Computed values

- Mg15Ti2O14NF4 (P-3m1): DFT (r2SCAN) lowest plasma frequency of any direction 0.00 eV, highest plasma frequency of any direction 2.51 eV, plasma frequency along a 2.51 eV, plasma frequency along b 2.51 eV, plasma frequency along c 0.00 eV, root-mean-square Fermi velocity 6.19 10⁵ m/s